Crystal; Symmetry; Functional; Remark; Result
Rn; P6_3/mmc; LDA; -; cell volume (2 atoms) 109.5 Å³
Zn4O(AsO4)2; P2_1/c; r2SCAN+rVV10; -; "cell volume (60 atoms) 706.2 Å³; volume per atom 11.77 Å³"
Ba3Ga3NbSi2O14; P321; r2SCAN; -; "cell volume 328.2 Å³; number of atoms in the cell 23"
Pt3Cu; Pmmm; MACE-MPA-0 (machine-learned potential); -; "cell volume 59.24 Å³; number of formula units Z 1"
nitinol; Pnma; SOGGA11; doubtful: it relaxed to a cell whose proportions differ from the given one's by over 8%; "cell volume 117.5 Å³; number of formula units Z 4; volume per atom 14.69 Å³"
InAlP2; P-4m2; PET-OMAD-S (machine-learned potential); -; cell volume (4 atoms) 91.06 Å³
Sc2SnN; R-3m; r2SCAN; -; cell volume (hexagonal axes, Z = 3) 203.8 Å³
AlSiCN; P3m1; CHGNet 0.3.0+D3(BJ) (machine-learned potential); -; cell volume (4 atoms) 41.16 Å³
CaZrPt2; P4/mmm; AM05; -; "cell volume 79.42 Å³; number of formula units Z 1; volume per atom 19.86 Å³"
TiIrGe; P-6m2; mBEEF; -; "cell volume 43.83 Å³; number of formula units Z 1"
AgMnF3; C2/m; r2SCAN+U; -; cell volume (20 atoms) 272.2 Å³
cubic sodium tantalate; Pm-3m; HSE06; -; "cell volume 61.17 Å³; number of atoms in the cell 5"
NaLiFe2P2; P4mm; r2SCAN; -; cell volume (6 atoms) 95.28 Å³
Mg3CdZn2O6; Cm; PBE; -; "cell volume (Z = 2) 311.8 Å³; volume per atom 12.99 Å³"
Na6SiS; P-6m2; PBEsol; -; "cell volume 199.7 Å³; number of atoms in the cell 8; volume per atom 24.96 Å³"
LaSc2AlO6; Pmn2_1; r2SCAN; -; "cell volume (Z = 2) 240.4 Å³; volume per atom 12.02 Å³"
Li2TaNbO6; R3; SevenNet-0 (machine-learned potential); -; "cell volume (hexagonal axes) 348.2 Å³; number of atoms in the cell 30"
Cr3CoB3; Cmcm; r2SCAN; -; "cell volume 242.8 Å³; number of atoms in the cell 28"
Bi4O7; P2_1; r2SCAN+rVV10; -; "cell volume 334.2 Å³; number of atoms in the cell 22"
Cs5RbAu2Br4; C2; PBEsol; -; "cell volume 1083 Å³; number of formula units Z 2"
TlBiO3; Pm-3m; PET-OMat-S (machine-learned potential); -; "cell volume 80.77 Å³; number of formula units Z 1"
SnSiTe2F2; Pmn2_1; LDA; -; "cell volume 299.9 Å³; number of formula units Z 2"
ZrHg2; P4/mmm; r2SCAN; -; "cell volume 80.46 Å³; number of atoms in the cell 3"
MgZn3O4; R-3m; PET-OMAD-S (machine-learned potential); -; "cell volume (hexagonal axes) 231.0 Å³; number of formula units Z 3"